Calculated properties

According to r2SCAN meta-GGA, melt-quenched amorphous Ni-B-W (30 at.% B and 20 at.% W, balance Ni) (remark: a learned potential made the glass) has a density of 11.3 g cm⁻³.
According to r2SCAN+rVV10, ordered CsLiPSe3 (C2/m) has a theoretical electronic band gap of 1.76 eV.